Computed values

derived from AMSET without the carriers' screening of phonons (r²SCAN's bands fitted to HSE06's, with spin-orbit coupling), and from the phonons' Boltzmann equation (r²SCAN+rVV10) predicts that NaGaSb4 (Pnma, No. 62) (temperature: 300) has a peak n-type ZT at 600 K with the lattice thermal conductivity scaled from 300 K of 1.42. derived from AMSET without the carriers' screening of phonons (r²SCAN's bands fitted to HSE06's, with spin-orbit coupling), and from the phonons' Boltzmann equation (r²SCAN+rVV10) predicts that PbSnS2 (P21/m, No. 11) (temperature: 300) has a peak n-type ZT at 600 K with the lattice thermal conductivity scaled from 300 K of 0.74. derived from AMSET without the carriers' screening of phonons (r²SCAN's bands fitted to HSE06's, with spin-orbit coupling), and from the phonons' Boltzmann equation (r²SCAN+rVV10) gives InGaTe2 (R3m) (temperature: 300) a peak n-type ZT at 600 K with the lattice thermal conductivity scaled from 300 K of 0.41.